Simulation summary

In2Ni8Se (space group P4/mmm) by DFT-r2SCAN => rigidity modulus 65.9 GPa, Young's modulus E 175 GPa, Poisson's ratio σ 0.33, mass per unit volume 9.17 g/cc, bulk modulus B 169 GPa, AU 0.44
BeNa2O2 (space group P21/c) by DFT-r2SCAN => rigidity modulus 28 GPa, Young's modulus E 73 GPa